DFT results

Q: What does DFT (r2SCAN) give for Hf2NiCu3Ga2 (P3m1)?
A: The 11 component of the elastic stiffness tensor in Voigt notation is 257 GPa, the 12 component of the elastic stiffness tensor in Voigt notation is 117 GPa, the 13 component of the elastic stiffness tensor in Voigt notation is 92.6 GPa, the 33 component of the elastic stiffness tensor in Voigt notation is 267 GPa, the 44 component of the elastic stiffness tensor in Voigt notation is 72.7 GPa and the 14 component of the elastic stiffness tensor in Voigt notation is 12.7 GPa.

Q: What does DFT (r2SCAN) give for Mg3TaRh4 (R-3m)?
A: The 11 component of the elastic stiffness tensor in Voigt notation is 271 GPa, the 12 component of the elastic stiffness tensor in Voigt notation is 110 GPa, the 13 component of the elastic stiffness tensor in Voigt notation is 95.4 GPa, the 33 component of the elastic stiffness tensor in Voigt notation is 280 GPa, the 44 component of the elastic stiffness tensor in Voigt notation is 74.9 GPa and the 14 component of the elastic stiffness tensor in Voigt notation is -3.9 GPa.